First-principles data

compound, symmetry, system, method, remark, result
Zr2Zn, I4/mmm, (112) surface, r2SCAN, -, surface energy 1.81 J/m²
tetragonal Pu₂SbTe, P4/mmm, -, r2SCAN+rVV10, -, computed band gap with spin-orbit coupling 0.00 eV
cubic FeRuZrSc, F-43m, -, AM05, -, volume 15.6 Å³ per atom
monoclinic Cd₃Cu₂Br₈, C2/m, -, r2SCAN+rVV10, -, hole density of states mass 4.4 m_e; effective density of valence states at 300 K 2.4e+20 per cm³; distance to the next valence band 0.03 eV
monoclinic SnK₂Te₂S, C2/m, -, r2SCAN+rVV10, -, energy above hull 69 meV/atom; cohesive energy 3.09 eV/atom; density 3.57 g/cm³; formation energy with spin-orbit coupling -0.854 eV/atom
tetragonal Li₂GeCl₄, I4/mmm, on the lattice of Li2GeBr4, rev-vdW-DF2, -, computed smallest direct gap 2.032 eV
hexagonal Zr₃Hf₃Sc, P6₃/m, -, r2SCAN, -, energy of formation -0.01 eV per atom
orthorhombic ZnRu₆Hf₅, Immm, -, r2SCAN, -, plasma frequency 4.28 eV; rms Fermi velocity 5.42 ×10⁵ m/s; resistivity times mean free path 15.6 ×10⁻¹⁶ Ω m²; lowest plasma frequency 3.93 eV; highest plasma frequency 4.84 eV; resistivity times mean free path along best axis 12.9 ×10⁻¹⁶ Ω m²
MgV5O12, C2, -, HSE12s, -, volume 13.5 Å³ per atom
tetragonal HgMgTe₂, I-42d, Va(Mg), r2SCAN+rVV10 with HSE06 band edges, further charges may be stable, unpaired electrons (charge +2) 0.00; unpaired electrons (charge 0) 0.00; unpaired electrons (charge -1) 1; unpaired electrons (charge -2) 0.00
Hf2Pd, I4/mmm, -, r2SCAN, -, resistivity rise at 300 K 0.35 % per K; resistivity at 77 K 3.4 μΩ cm; resistivity of 8nm wire along best of three axes at 300 K 31 μΩ cm; current weighted mean free path at 300 K 8.0 nm; Drude lifetime at 300 K 13 fs; electronic thermal conductivity by Wiedemann Franz at 300 K 43 W/(m K)
orthorhombic InPd₄Mg, Cmmm, -, r2SCAN, -, mean interband ε2 from 800 to 2500 nm 20
YH3, P-3c1, -, r2SCAN, has imaginary modes, most imaginary phonon frequency -183 cm-1
"AlₓGa₁₋ₓAs (x = 0.0625)/AlAs, (001) orientation, at the in-plane lattice constant of AlAs", -, -, HSE06 + SOC, -, electron barrier from the first layer into the second 0.0822 eV; hole barrier from the first layer into the second 0.564 eV; computed first layer's gap 1.35 eV; computed second layer's gap 1.99 eV
CsCrV2O7, P2/c, -, r2SCAN+U, -, elastic constant (C11) 64.6 GPa; elastic constant (C12) 47.9 GPa; elastic constant (C13) 35.3 GPa; elastic constant (C22) 179 GPa; elastic constant (C23) 46.4 GPa; elastic constant (C33) 217 GPa
monoclinic RbCu₂(CN)₃·H₂O, P2₁/c, -, r2SCAN+rVV10, -, computed least direct gap 2.49 eV
4H-stannic sulfide, P6₃mc, +0.75% shear strain between [1-100] and [11-20], PET-OMat-S+D3(BJ) (machine-learned potential), -, lowest optical phonon at the zone centre (negative if imaginary) 27.37 cm⁻¹
LaAgO2, P63/mmc, at 600 K, r2SCAN, -, frequency below which heat is carried (50%) 42 cm-1; frequency below which heat is carried (90%) 137 cm-1
monoclinic TiCoPr₂O₆, P2₁/c, -, r2SCAN+U, -, bulk modulus 171 GPa
MoSi2-type Ni₂Ta, -, -, r2SCAN, -, plasma energy 4.3 eV; root mean square Fermi speed 0.48 ×10⁶ m/s; states of both spins at Fermi level 0.39 per eV per atom; electron phonon coupling lambda 0.31; transport electron phonon coupling 0.30; phonon energy below which half of the transport coupling lies 18 meV
La₂O₃(0001) (A-type sesquioxide type)/Os(0001) interface, -, -, r2SCAN+rVV10, -, spacing 2.21 Å
cubic TaRhSr₂O₆, Fm-3m, -, r2SCAN, -, computed band gap 1.76 eV
monoclinic Ba₃AsN, C2/m, "(110) face, BaAs-terminated, with 2 Ba beneath, from the bulk band edges", HSE06, -, surface ionization energy 3.02 eV
CsMn2Br6, C2/m, -, r2SCAN+U+rVV10, -, energy above hull 81 meV/atom; density 3.73 g/cm³
tetragonal CrMoTa₆, I4/mmm, -, r2SCAN, -, states at the Fermi level 0.98 per eV per atom
trigonal V₂Ta₂CN, P3m1, -, PBEsol, -, lowest optical phonon at the zone centre (negative if imaginary) 75.82 cm⁻¹; resistivity from phonons at 300 K (in the basal plane) 23.20 μΩ cm; resistivity from phonons at 300 K (along c) 20.18 μΩ cm; electron-phonon coupling constant λ 0.369; electrons' mean free path at 300 K 6.444 nm
tetragonal BeNaAsO₄, I-4, -, r2SCAN, -, field gradient Vzz (O) 13.0 ×10²¹ V/m²; field gradient's asymmetry (O) 0.09; quadrupole coupling size (O) 8.03 MHz; highest NQR line (O) 2.41 MHz
tetragonal SrCs₂F₄, I4/mmm, +0.5% biaxial strain in the (001) plane, r2SCAN, -, volume 24.1 Å³ per atom
monoclinic C₅H₁₂ClNO, P2₁/c, -, r2SCAN+rVV10, -, "electrons per atom (filled shells, C 2p) 2.9; band centre from the valence band top (filled shells, C 2p) -3.97 eV; electrons per atom (filled shells, H 1s) 0.6; band centre from the valence band top (filled shells, H 1s) -4.84 eV; electrons per atom (filled shells, O 2p) 4.8; band centre from the valence band top (filled shells, O 2p) -3.25 eV"
rhombohedral Fe-Cl boracite, -, at 600 K, r2SCAN+U, -, lattice thermal conductivity within one 100 nm grain (a) 3.7 W/(m K); lattice thermal conductivity within one 100 nm grain (b) 3.7 W/(m K); lattice thermal conductivity within one 100 nm grain (c) 3.9 W/(m K)
"KTaO₃/KTaₓNb₁₋ₓO₃ (x = 0.5), (001) orientation, at the in-plane lattice constant of KTa₀.₅Nb₀.₅O₃", -, -, a dielectric-dependent hybrid + SOC, -, hole barrier from the first layer into the second -0.110 eV; computed first layer's gap 3.770 eV; computed second layer's gap 3.288 eV
monoclinic Cu₄Sr₃Sb₄, C2/m, -, "the Boltzmann equation for a metal (r2SCAN, scaled by Ziman's formula, with PBEsol's spin-orbit correction)", -, "phonon-limited resistivity at 77 K by Ziman's formula in r2SCAN, with any correction for spin-orbit coupling 10.32 μΩ cm"